First-principles data

WNb2CN2 (P-6m2); SevenNet-l3i5 (machine-learned potential); lowest optical phonon at the zone centre (negative if imaginary): 61.86 cm⁻¹
BaSrAs2 (P-62m), temperature: 300; Boltzmann equation in PET-MAD, on a structure that the potential relaxed and DFT didn't; mean lattice thermal conductivity at 300 K by the Boltzmann equation in a learned potential: 2.43 W/(m K); lattice thermal conductivity in its best direction at 300 K by the Boltzmann equation in a learned potential: 2.63 W/(m K); lattice thermal conductivity in its worst direction at 300 K by the Boltzmann equation in a learned potential: 2.33 W/(m K); ratio of the best direction's lattice thermal conductivity to the worst's at 300 K by the Boltzmann equation in a learned potential: 1.13; mean lattice thermal conductivity with one isotope of each element at 300 K by the Boltzmann equation in a learned potential: 2.44 W/(m K); mean width of the phonons, as a share of their frequency, at 300 K by the Boltzmann equation in a learned potential: 1.9 %
Mo2SeS3 (Cm), sheet, 1 layer; PET-OMAD-S+D3(BJ) (machine-learned potential); cleavage energy: 0.85 J/m2
TiVC2 (R-3m); LDA; density of states within about 0.2 eV of the Fermi level: 0.418 states/eV per atom; mean Fermi velocity: 4.080 10⁵ m/s
Hg2TaOF5 (P1); r2SCAN+rVV10; calculated band gap: 3.46 eV
ScAlN2 (R-3m), -2.4% biaxial strain in the (0001) plane; PBEsol on HSE06 bands+SOC; electron mobility at 300 K (mean over directions): 534.1 cm²/(V s); electron mobility at 300 K (in the strained plane, on average): 512.8 cm²/(V s); electron mobility at 300 K (normal to the strained plane): 576.7 cm²/(V s); hole mobility at 300 K (mean over directions): 249.6 cm²/(V s); hole mobility at 300 K (in the strained plane, on average): 148.5 cm²/(V s); hole mobility at 300 K (normal to the strained plane): 451.8 cm²/(V s)
ZrTi2Cl6 (P-31m); r2SCAN+rVV10; magnetic moment: 0.00 μB/atom
PbSnI4 (P2/m), sheet, 1 layer; PET-OMat-S+D3(BJ) (machine-learned potential); cleavage energy: 0.19 J/m2